Calculated properties

We ran DFT (r2SCAN) on AgCuCdSiS4 in Pc and found that its formation energy is -0.61 eV per atom.
When Ba2Zn4Sn3Bi in P-4m2 is calculated with DFT (r2SCAN), the colour CIELAB (L*) is 80, the colour CIELAB (a*) is -2, the colour CIELAB (b*) is -1 and the colour CIELAB (C*) is 2.
When hole-type charge carriers in hexagonal ZnIn2S4 in P-3m1, no. 164 is calculated with HSE06+SOC, the Seebeck coefficient at 900 K (doping 1e+18 per cm³) is 301 μV/K, the Seebeck coefficient at 900 K (doping 1e+19 per cm³) is 550 μV/K, the Seebeck coefficient at 900 K (doping 1e+20 per cm³) is 358 μV/K and the Seebeck coefficient at 900 K (doping 1e+21 per cm³) is 159 μV/K.
We ran vdW-DF2 on In3Ag2Co2Sb3 in P3m1, no. 156 and found that its theoretical band gap is 0.00 eV.
When NaHgIn in P-6m2, no. 187 is calculated with DFT (r2SCAN), the unscreened plasma energy of free electrons is 5.68 eV, the least unscreened plasma energy over polarisations is 5.00 eV, the lowest plasmon is 2.61 eV, the width of clear window above plasmon is 0.00 eV, the plasmonic quality −ε1/ε2 at 633 nm is 0.49 and the sunlight absorbed by an opaque piece is 27 %.
When SrCaO2 in I41/amd is calculated with DFT (r2SCAN), the highest polar longitudinal frequency is 527 cm-1.
We ran r2SCAN+U on TlPu3O9 in P-1 and found that its theoretical least direct gap is 1.09 eV and its theoretical band gap with spin-orbit coupling is 0.90 eV.
We ran MACE-MPA-0 (machine-learned potential) on Ca2Sn3 in Immm and found that its lowest optical phonon at the zone centre (negative if imaginary) is 60.18 cm⁻¹.